r2SCAN gives monoclinic Ag7SeS3 (No. 8) an E_hull of 41 meV/atom, an E_coh per atom of 2.94 eV/atom, a N(EF) of 0.35 per eV per atom, a bare Sommerfeld coefficient of 8.9 mJ/(mol K²) and a D_calc of 6.79 g cm⁻³.
r2SCAN predicts that hexagonal HfNi2Sb (No. 194) has an isochoric molar heat capacity at 50 K of 32.8 J/(mol K), an isochoric molar heat capacity at 100 K of 68.4 J/(mol K), an isochoric molar heat capacity at 200 K of 90.0 J/(mol K), an isochoric molar heat capacity at 298 K of 95.2 J/(mol K), an isochoric molar heat capacity at 600 K of 98.4 J/(mol K) and an isochoric molar heat capacity at 1000 K of 99.2 J/(mol K).
r2SCAN predicts that brownmillerite In2Sr2O5 has a vibrational contribution to the entropy at 50 K of 20.7 J/(mol K), a vibrational contribution to the entropy at 100 K of 69.3 J/(mol K), a vibrational contribution to the entropy at 200 K of 161.1 J/(mol K), a vibrational contribution to the entropy at 298 K of 231.3 J/(mol K), a vibrational contribution to the entropy at 600 K of 373.5 J/(mol K) and a vibrational contribution to the entropy at 1000 K of 485.1 J/(mol K).
PBEsol+DMFT gives the (100) tetragonal SnPd2BaSb surface (No. 129) (4.7 Å thick film) a γ of 9.635 mJ/(mol K²).